Calculations on hexagonal ReSTe in P6$_{3}$mc, no. 186 with PBE+rVV10L yield a unit cell volume (Z = 2) of 124.9 Å³. Calculations on triclinic Zn$_{2}$In$_{2}$GaGe in P1, no. 1 with SevenNet-l3i5 (machine-learned potential) (remark: doubtful: it relaxed to a cell whose proportions differ from the given one's by over 8%) yield a volume of the unit cell (Z = 1) of 125.1 Å³. With r2SCAN+rVV10, we obtain for monoclinic LiInHfZrS$_{6}$ in C2, no. 5 a unit cell volume (Z = 2) of 431.8 Å³. Calculations on orthorhombic YAlO$_{3}$ in Imma, no. 74 with DFT-PBE yield a cell volume V (Z = 4) of 207.6 Å³. Calculations on rhombohedral Y$_{3}$FeCo$_{6}$Ni$_{2}$ in R-3m, no. 166 with DFT (r2SCAN) yield a unit-cell volume (hexagonal axes, Z = 3) of 526.0 Å³. With DFT (r2SCAN), we obtain for TbAl2Ge2 in P-3m1 a unit cell volume of 104.1 Å³ and a number of atoms in the cell of 5. Calculations on orthorhombic Cs$_{3}$NaTe in Cmc2$_{1}$, no. 36 with DFT-PBE yield a unit-cell volume (Z = 4) of 1362 Å³. With DFT-PBEsol, we obtain for trigonal La$_{6}$AuAg$_{2}$ in P-3m1, no. 164 a cell volume of 259.6 Å³ and a number of formula units Z of 1. Calculations on orthorhombic Mn$_{3}$WB$_{8}$ in Fmmm, no. 69 with HISS yield a volume of the unit cell of 421.4 Å³ and a number of atoms in the cell of 48. With DFT-PBEsol, we obtain for orthorhombic BaCaNi$_{2}$Ru$_{2}$Ge$_{4}$ in C222, no. 21 a unit-cell volume (20 atoms) of 363.3 Å³ and a volume per atom of 18.16 Å³. With DFT (LDA), we obtain for orthorhombic Ru$_{2}$SbS in Pmm2, no. 25 a cell volume (Z = 1) of 63.74 Å³. With r2SCAN+rVV10, we obtain for tetragonal BaAuTeF in P4/nmm, no. 129 a conventional cell volume (8 atoms) of 190.7 Å³. With DFT (r2SCAN), we obtain for monoclinic RbHSO$_{4}$ in Pc, no. 7 a cell volume V of 833.8 Å³ and a number of atoms in the cell of 56. With DFT-PBEsol, we obtain for orthorhombic Sn$_{2}$HfSiO$_{8}$ in Cmm2, no. 35 a cell volume (24 atoms) of 266.7 Å³. With EAM (force field), we obtain for Zr3TaNi2 in Fmm2 a unit-cell volume (Z = 4) of 411.3 Å³. With r2SCAN+rVV10, we obtain for Nb3InBi in P4/nmm a unit-cell volume of 424.4 Å³ and a number of formula units Z of 4.